According to r²SCAN, As1 Ga4 N1 P2 (No. 25) has a volume of the unit cell (8 atoms) of 145.9 Å³ and a volume per atom of 18.24 Å³. At the PBE level, Ge1 O6 Sn1 Zn2 (No. 146) shows a unit cell volume (hexagonal axes) of 323.3 Å³ and a number of atoms in the cell of 30. At the PBE level, Al8 As1 In2 P5 Sb4 (No. 8) shows a unit cell volume of 1022 Å³, a number of atoms in the cell of 40 and a volume per atom of 25.55 Å³. According to LDA, ordered Sn0.25Ge0.75S (No. 6) has a cell volume V of 159.4 Å³ and a number of atoms in the cell of 8.